Within r2SCAN+U+rVV10, Mn$_3$Na$_2$I$_2$Cl$_6$ (No. 166) is found to have a formation energy relative to the convex hull of 54 meV atom⁻¹, a ρ of 3.25 g/cm^3 and a SOC-corrected formation energy of -1.536 eV/atom.

PdFrF$_3$ (No. 221) was studied in r2SCAN, where its formation energy relative to the convex hull equals 1 meV atom⁻¹, its ρ equals 7.48 g/cm^3 and its SOC-corrected formation energy equals -2.089 eV/atom.